Calculated properties

K2PtS6H6 in No. 147 was studied in r²SCAN+rVV10, where its distance to the next valence band equals 0.02 eV. Within r²SCAN+rVV10, CaCs2At2Cl2 in No. 139 is found to have a distance to the next valence band of 0.00 eV. Within r²SCAN+rVV10, C13H15N2O5PS in No. 2 is found to have a distance to the next valence band of 0.00 eV. Within r²SCAN+rVV10, AcCa2LiSe4 in No. 10 is found to have a distance to the next valence band of 0.03 eV. Mg3SiO4F2 in No. 62 was studied in r2SCAN, where its distance to the next valence band equals 0.02 eV. Within r²SCAN+rVV10, Cs3Ag2I2Br3 in I4/mmm is found to have a distance to the next valence band of 0.00 eV. Within r²SCAN+rVV10, C9H15NO2 in P1 is found to have a distance to the next valence band of 0.10 eV. CaAgLiCl4 in No. 74 was studied in r2SCAN, where its distance to the next valence band equals 0.03 eV. Within r²SCAN+rVV10, TlKBr2 in No. 123 is found to have a distance to the next valence band of 1.67 eV. Within r²SCAN+rVV10, Be2CsSbCl8 in No. 148 is found to have a distance to the next valence band of 0.16 eV. Within r2SCAN, CaAl2Si3O10 in Cc is found to have a distance to the next valence band of 0.00 eV. Within r²SCAN+rVV10, MgCaBaTe3 in No. 63 is found to have a distance to the next valence band of 0.02 eV. Within r²SCAN+rVV10, LiTcO4·3H2O in No. 186 is found to have a distance to the next valence band of 0.00 eV. (NO2)2(S3O10) in Cc was studied in r²SCAN+rVV10, where its distance to the next valence band equals 0.00 eV. Within r²SCAN+rVV10, Cs2NaPCl6 in Fm-3m is found to have a distance to the next valence band of 1.03 eV. La3ONSe2 in No. 12 was studied in r2SCAN, where its distance to the next valence band equals 0.12 eV.